DFT results

With DFT (r2SCAN), we obtain for Pt₂P (space group #36) an electronic density of states at the Fermi level N(EF) of 0.25 per eV per atom.

Calculations on Nb5Mn4P4 (space group I4/m) with DFT (r2SCAN) yield a single-crystal elastic constant C16 of -5.2 GPa.

With DFT (PBEsol), we obtain for Be₄SeTe₃ (space group #115) (at a pressure of 6 GPa) a lowest zone-center optical phonon frequency (negative if imaginary) of 76.12 cm⁻¹, a directionally averaged lattice thermal conductivity κL at 300 K of 58.73 W/m-K, a phonon thermal conductivity perpendicular to the c-axis at 300 K of 63.60 W/m-K, a c-axis κ_lat at 300 K of 48.99 W/m-K and a Tr(κL)/3 at 300 K with zero isotopic mass variance of 85.39 W/m-K.

With hybrid DFT (HSE06), we obtain for a native silicon interstitial in Ba₂SiSe₄ (space group #11) a charge-state transition level (2−/1−) referenced to the VBM of 2.62 eV and a charge-state transition level (2−/1−) under the CBM of 0.63 eV.

With r2SCAN+rVV10, we obtain for the monoclinic Y₂SiO₅(111̄)/bcc Mo(110) interface (remark: this method missed its lab check) a bulk static dielectric constant of the film material along the film normal of 11.3 and a bulk electronic dielectric constant of the film material normal to the interface of 3.33.

With HSE06 + SOC, we obtain for Sc₄SeS₅ (space group #12) an intrinsic electrical conductivity divided by the relaxation time at 600 K of 0.00073 ×10¹⁸ per Ω m s and an intrinsic electrical conductivity divided by the relaxation time at 900 K of 0.029 ×10¹⁸ per Ω m s.

Calculations on LuZrN₂ (space group #166) with DFT (r2SCAN) yield a mass density of 9.74 g/cc, a formation energy ΔEcp relative to the most competing phases of -1 meV per atom, an E_coh per atom of 6.92 eV atom⁻¹ and an electronic density of states at the Fermi level N(EF) of 0.24 per eV per atom.

Calculations on LaMo₂Si₂C (space group #123) (uniaxial [110] strain of +0.8%) with PET-OMAD-S (machine-learned potential) yield a lowest zone-center optical phonon frequency (negative if imaginary) of 109.2 cm⁻¹.

With DFT (r2SCAN), we obtain for K₄Al₃Si₃O₁₂Cl sodalite (T/K = 600) a median mean free path (MFP) of heat-conducting phonons of 8.0 nm, a median group speed of heat-conducting phonon modes of 3.2 km s⁻¹ and a median phonon lifetime (heat-carrying modes) of 3.6 ps.

Calculations on the (010) surface of SrPt2InSb (space group P21/m) (6.8 Å film) with r2SCAN+SOC yield a density of states within about 0.2 eV of the Fermi energy of 0.614 states/eV per atom.

With PET-MAD-S 1.6 (machine-learned potential), we obtain for SrPdF₆ (space group #225) ((001) plane strained biaxially by +1%) a volume per atom of 20 Å^3/atom.

With hybrid DFT (HSE06), we obtain for Mg3LaRh8 (space group Cm) a density of states within about 0.4 eV of the Fermi energy of 0.566 states/eV per atom.